At the EAM (force field) level, Pd5Cu [P4/mmm] shows a bulk modulus of 180 GPa.